First-principles data

Task: estimate the r²SCAN result for orthorhombic PtPdSi (Amm2) (ε_[100] = +3%, uniaxial).
Answer: longest Pt–neighbour distance in the first coordination sphere 2.935 Å and average lateral strain -1.126 %